{"compound": "tetragonal Ni5SiTe2", "space_group": "I4/mmm", "method": "r²SCAN", "energy of formation [eV/atom]": -0.34}
{"compound": "tetragonal MgLa2O2", "space_group": "I4/mmm", "method": "SevenNet-l3i5 (machine-learned potential)", "lowest optical phonon at the zone centre (negative if imaginary) [cm⁻¹]": 100.1}
{"compound": "orthorhombic AlGaInSb3", "space_group": "Imm2", "method": "PET-OMAD-S+D3(BJ) (machine-learned potential)", "volume [Å³/atom]": 29.6}
{"compound": "Sr2AuSn", "space_group": "P4/mmm", "method": "r²SCAN", "colour CIELAB (L*)": 77, "colour CIELAB (a*)": 2, "colour CIELAB (b*)": 5, "colour CIELAB (C*)": 6}